1. Nb2V3Si [R-3m, #166]: r2SCAN energy above hull 33 meV/atom, cohesive energy 5.61 eV/atom, states at Fermi level 0.83 per eV per atom, unenhanced Sommerfeld coefficient 11.76 mJ/(mol K²), density 6.92 g/cm³
2. Pd5Cu2 [C2/c, #15]: r2SCAN energy above hull 34 meV/atom, cohesive energy 4.08 eV/atom, states at Fermi level 1.04 per eV per atom, unenhanced Sommerfeld coefficient 17.08 mJ/(mol K²), density 11.11 g/cm³
3. Sr2Au4Zn3Bi [P-4m2]: r2SCAN energy above hull 78 meV/atom, cohesive energy 2.92 eV/atom, states at Fermi level 0.40 per eV per atom, unenhanced Sommerfeld coefficient 9.5 mJ/(mol K²), density 9.96 g/cm³, formation energy with spin-orbit coupling -0.521 eV/atom
4. Cu3Ag [P21/m, #11]: r2SCAN energy above hull 85 meV/atom, cohesive energy 3.55 eV/atom, states at Fermi level 0.30 per eV per atom, unenhanced Sommerfeld coefficient 2.88 mJ/(mol K²), density 9.56 g/cm³
5. Mg2Pt3Zn [P-3m1, #164]: r2SCAN energy above hull 46 meV/atom, cohesive energy 4.43 eV/atom, states at Fermi level 0.50 per eV per atom, unenhanced Sommerfeld coefficient 7.02 mJ/(mol K²), density 12.97 g/cm³, formation energy with spin-orbit coupling -0.740 eV/atom
6. Ce2Rh3Ge5 [Ibam, #72]: r2SCAN energy above hull 0.0 meV/atom, cohesive energy 5.23 eV/atom, states at Fermi level 0.69 per eV per atom, unenhanced Sommerfeld coefficient 16.2 mJ/(mol K²), density 8.59 g/cm³; vs experiment: Sommerfeld coefficient = 440 mJ/(mol K²) (low-temperature value, ambient pressure)
7. V5CrMn4 [P4/mmm, #123]: r2SCAN energy above hull 4 meV/atom, cohesive energy 4.16 eV/atom, states at Fermi level 0.43 per eV per atom, unenhanced Sommerfeld coefficient 10.1 mJ/(mol K²), density 6.75 g/cm³
8. VNiRhGa [F-43m, #216]: r2SCAN energy above hull 59 meV/atom, cohesive energy 4.82 eV/atom, states at Fermi level 1.03 per eV per atom, unenhanced Sommerfeld coefficient 9.72 mJ/(mol K²), density 9.05 g/cm³
9. Ag2SnAsSe4 [P1, #1]: r2SCAN energy above hull 54 meV/atom, cohesive energy 2.94 eV/atom, states at Fermi level 0.46 per eV per atom, unenhanced Sommerfeld coefficient 8.72 mJ/(mol K²), density 6.43 g/cm³, formation energy with spin-orbit coupling -0.192 eV/atom
10. Zr2PdZn2 [P4/mbm, #127]: r2SCAN energy above hull 66 meV/atom, cohesive energy 4.12 eV/atom, states at Fermi level 0.70 per eV per atom, unenhanced Sommerfeld coefficient 8.25 mJ/(mol K²), density 7.88 g/cm³
11. Sc4BCl5 [C2/m, #12]: r2SCAN energy above hull 0.0 meV/atom, cohesive energy 4.78 eV/atom, states at Fermi level 0.39 per eV per atom, unenhanced Sommerfeld coefficient 9.1 mJ/(mol K²), density 2.97 g/cm³
12. SrYAu2Ge2 [P-3m1, #164]: r2SCAN energy above hull 8 meV/atom, cohesive energy 4.25 eV/atom, states at Fermi level 0.68 per eV per atom, unenhanced Sommerfeld coefficient 9.66 mJ/(mol K²), density 8.49 g/cm³, formation energy with spin-orbit coupling -0.848 eV/atom